Computed values

## FeZr on HfO2
DFT-r2SCAN results
remark: a learned potential made the glass; this method failed a lab check: effective work function on HfO₂
Φ_m,eff: 3.557 eV

## NiAs-type RhBi [P63/mmc]
PBEsol + spin-orbit coupling results
ħω_ph at 50% of cumulative ρ(77 K): 6.7 meV

## pyrope garnet Mg3Al2Si3O12
r2SCAN with HSE06 band edges results
remark: only lower bounds
p-type pinning level above the valence band edge: 1.76 eV
n-type doping limit (E_CBM − E_F): 1.76 eV

## MgGaF5 [No. 15], -2.4% biaxial strain in the (100) plane
DFT-HSE06 results
lattice parameter a: 8.401 Å
lattice constant b: 5.858 Å
lattice parameter c: 7.281 Å
theoretical density: 3.910 g cm⁻³
mean NN distance: 1.864 Å
shortest F–neighbor distance in the first coordination shell: 1.827 Å

## AlIn2B2As5 [Cm]
GW (G0W0 from HSE06) results
theoretical E_gap: 1.1 eV

## MnPd14Ag [P4/mmm]
DFT-r2SCAN results
formation energy: -0.1 eV/atom

## AlVWO6 [No. 163]
r2SCAN+U results
effective hole mass parallel to the ab plane: 3.2 m₀
hole effective mass along the c axis: 34 m₀

## ZrNbMoN3 [No. 164], Sn on the Mo site, 1 in 8
DFT-r2SCAN results
energy of substitution: 3.1 eV

## C10H12S4 [No. 2]
DFT-HSE06 results
theoretical E_gap: 2.9 eV

## Ba2Zn2SbAsF2 [No. 99]
DFT-r2SCAN results
C11: 105 GPa
C12: 22.7 GPa
C13: 35.8 GPa
C33: 65.2 GPa
C44: 24.3 GPa
C66: 21.5 GPa

## Rb2Ho2PaSe6 [C2/m]
r2SCAN+rVV10 shifted to the HSE06 gap results
refractive index in the long-wavelength limit: 2.17
optical dielectric constant: 4.71
n(589 nm): 2.36
long-wavelength refractive-index anisotropy: 0.163
Δn(589 nm): 0.320
direct optical absorption onset E_onset at 1 μm⁻¹: 2.15 eV

## zinc-blende cadmium selenide [No. 216]
DFT-r2SCAN results
ε_∞ (r2SCAN): 6.53
experiment: CdSe (P63mc): electronic permittivity 6.1

## V2CP MAX phase [No. 194], spin-orbit: if heavy
DFT-r2SCAN results
ω_log (r2SCAN, with any SOC correction): 36.4 meV
r2SCAN London penetration depth λ_L in the clean limit, including any SOC correction: 55 nm
ξ_clean (r²SCAN, incl. spin-orbit coupling correction, if any): 2205 nm
λ⟨ω²⟩ (r2SCAN, with any SOC correction): 655 meV²

## Sr3WO6 [R-3], O vacancy, site 18f at 0.03 0.18 0.41, in the growth that favours it most
r2SCAN with HSE06 band edges results
remark: further charges may be stable
E_form (E_F at midgap): -0.36 eV

## BaInSn [No. 187]
DFT-r2SCAN results
ħω_p (intraband, unscreened): 3.80 eV
smallest principal Drude plasma energy ħω_p: 2.48 eV
lowest-energy plasmon: 10.32 eV
onset of interband transitions: 0.58 eV
α_s (opaque sample): 54 %
daylight transmission at 10 nm thickness: 32 %

## Zr2Fe3Ge(10-10) surface [No. 194], top layer 2 Fe, then Zr2Fe
DFT-r2SCAN results
vacuum work function: 4.0 eV

## Ag2Al2TeSe3 [C2], (110) surface, ending in Se over Al, from the bulk band edges
r2SCAN+rVV10 results
CBM depth below vacuum: 4.2 eV

## Cs2ThPu3O12 [No. 148]
r2SCAN+U results
Pu-site μ_spin magnitude (incl. SOC): 1.80 μ_B
total m_s (with SOC): 5.73 μB per formula unit

## NiCu [No. 62]
r2SCAN + spin-orbit coupling results
Ni orbital moment for magnetization along the a axis: 0.047 μ_B
Ni orbital moment for magnetization along the b axis: 0.048 μ_B

## V3Mo3Ru [No. 11]
DFT-r2SCAN results
spectral reflectance R(λ) at 450 nm: 59 %
spectral reflectance R(λ) at 550 nm: 61 %
spectral reflectance R(λ) at 633 nm: 63 %
spectral reflectance R(λ) at 650 nm: 63 %

## Cr3Tc2C4 [No. 194]
DFT-r2SCAN results
formation energy: 0.0 eV/atom

## LaPd2In5 [No. 71]
DFT-r2SCAN results
ħω_p (intraband, unscreened): 4.61 eV
smallest principal Drude plasma energy ħω_p: 3.97 eV
lowest-energy plasmon: 11.87 eV
Q_LSP (−ε′/ε″) at 633 nm: 0.26
α_s (opaque sample): 36 %
daylight transmission at 10 nm thickness: 19 %

## Hf3N4 [R-3m]
DFT-r2SCAN results
cohesive energy per atom with spin-orbit coupling (SOC): 7.11 eV/atom

## Nd2O2(O2) [No. 12]
DFT-r2SCAN results
optical dielectric constant: 4.05
ionic permittivity: 9.02
n: 2.01
birefringence magnitude: 0.083
reflectance R (hν < E_g): 0.113
electronic polarizability volume: 10.5 Å³ per formula unit